DFT results

Crystal	Space group	Case	Functional	Result
Tm2Hg4CdZn	P4/mmm	-	a learned potential, Reuss's bound at 300 K, on a structure that the potential relaxed and DFT didn't	MLFF Reuss bound on the bulk modulus at T = 300 K 73.2 GPa
rhombohedral Al4C3	R-3m	+2.4% [0001] uniaxial strain, lateral dimensions fixed	PBEsol	total energy per atom referenced to zero strain 7.037 meV/atom; longitudinal stress in uniaxial tension (+) or compression (−) 8.171 GPa